Within r2SCAN + spin-orbit coupling, holes in the valence band of TaO2 (tantalum dioxide) [I4_1/a, tetragonal] (remark: The undoped crystal's own electrons and holes change the coefficient by 10 μV/K or more up to 10¹⁸ per cm³ at 300 K, up to 10²⁰ at 600 K and up to 10²⁰ at 900 K, and the second set's often at heavier doping and lower temperature too. Those values, of which some even have their sign reversed, hang on the gap, and on giving electrons and holes the same relaxation time. r2SCAN usually makes a gap too narrow. HSE06 gives these bands a gap of 1.07 eV) is found to have a Seebeck coefficient at 600 K and a carrier concentration of 1e+18 cm⁻³ of -277 μV/K, a Seebeck coefficient at 600 K and a carrier concentration of 1e+19 cm⁻³ of -60 μV/K, a Seebeck coefficient at 600 K and a carrier concentration of 1e+20 cm⁻³ of 350 μV/K and a Seebeck coefficient at 600 K and a carrier concentration of 1e+21 cm⁻³ of 181 μV/K.

KCuPuBr5 [C2/c, monoclinic] was studied in r2SCAN+U, where its K 3p orbital occupancy per atom equals 6.0, its barycentre of the filled part of the K 3p band referenced to the valence band edge Ev equals -13.76 eV, its Cu 3d orbital occupancy per atom equals 9.9, its barycentre of the filled part of the Cu 3d band referenced to the valence band edge Ev equals -0.48 eV, its Pu 6d orbital occupancy per atom equals 1.8 and its Pu 5f orbital occupancy per atom equals 5.3.

Within r²SCAN, Sc6HfZr2 [C2/m, monoclinic] is found to have a bulk modulus B0 of 67 GPa.

Within r2SCAN+rVV10, C11H12N4 [C2/c, monoclinic] is found to have a calculated E_gap of 3.79 eV.

Within GGA-PBEsol, TiNbWAl [P4mm, tetragonal] is found to have a c13 of 123.8 GPa, a c33 of 230.1 GPa, a c44 of 81.99 GPa, a polarization-averaged intraband plasma energy of 2.894 eV, a Drude plasma frequency for light polarized in the basal plane of 3.063 eV and a c-axis unscreened plasma energy of 2.522 eV.

Within r²SCAN, BiSc4Te2Se [P2/m, monoclinic] is found to have an average QTAIM atomic volume of Bi of 38.8 Å^3, an average QTAIM atomic volume of Sc of 12.5 Å^3, an average QTAIM atomic volume of Te of 38.6 Å^3 and an average QTAIM atomic volume of Se of 31.2 Å^3.

MgWTe3O12 [P2, monoclinic] was studied in r²SCAN, where its calculated smallest direct gap including spin–orbit coupling (SOC) equals 2.00 eV.

Within r²SCAN, Pt3Bi2S2 [I2_13, cubic] is found to have a bulk modulus B0 of 82 GPa.

Within GGA-PBEsol, CaGeIn4O8 [R3m, rhombohedral] (remark: doubtful) is found to have a hole effective mass (harmonic mean over directions) of 2.243 m_0.

Within HSE06 + spin-orbit coupling, the interface of GaAs0.5Sb0.5 with In0.25Al0.75As, pseudomorphic on In0.06Ga0.94As(001) is found to have a conduction band lineup (In0.25Al0.75As measured from GaAs0.5Sb0.5) of 0.00950 eV, a valence band lineup (GaAs0.5Sb0.5 measured from In0.25Al0.75As) of 0.963 eV, a calculated band gap of GaAs0.5Sb0.5 of 0.859 eV and a calculated band gap of In0.25Al0.75As of 1.83 eV.

Within r2SCAN+rVV10, GaSI [Pca21] is found to have a hole density-of-states effective mass of 4.0 m_0, an effective density of states for holes at T = 300 K of 2e+20 per cm³ and an energy offset between the first and second valence bands of 0.00 eV.

A randomly substituted solid solution of In0.938Mn0.062N [P6_3mc, hexagonal] was studied in r²SCAN, where its atomic volume equals 15.3 A^3/atom.